Simulation summary

PBE run on BeHgZnTe3 (P3m1) finished: m_h* (harmonic average over directions) = 0.158 mₑ, arithmetic mean of the Voigt and Reuss shear moduli = 20.48 GPa, aggregate Young's modulus Y (VRH) = 53.03 GPa, elastic stiffness c11 = 69.53 GPa, elastic stiffness c12 = 27.08 GPa
PBEsol run on h-scandium(III) nitride finished: m_h* (harmonic average over directions) = 0.334 mₑ, arithmetic mean of the Voigt and Reuss shear moduli = 71.00 GPa, aggregate Young's modulus Y (VRH) = 187.2 GPa, highest zone-center phonon frequency of the computed cell = 625.7 cm^-1, ν_VRH = 0.318
PW91 run on wurtzite CdS (P63mc) finished: m_h* (harmonic average over directions) = 0.341 mₑ; vs observed: hole mass = 0.8 m_e (300 K)
r2SCAN run on La2TaNbO8 (P2) finished: m_h* (harmonic average over directions) = 1.936 mₑ